Computed values

r2SCAN gives CaSc$_3$Zr$_2$N$_6$ (C2/m, monoclinic) an avg. Bader charge (Ca) of 1.38 e, an avg. Bader charge (Sc) of 1.85 e, an avg. Bader charge (Zr) of 2.20 e and an avg. Bader charge (N) of -1.89 e.